Computed values

PBEsol predicts that Al3InP2As2 (Pmm2) has a unit cell volume of 182.6 Å³ and a number of atoms in the cell of 8.